DFT results

According to DFT (PBEsol), the lead germanide PbGe₂ (No. 44) has an elastic Debye temperature θD of 202.7 K.
At the PET-OMat-S (machine-learned potential) level, Sr2MnZnO2Se2 (Cm) shows an elastic Debye temperature θD of 280.1 K.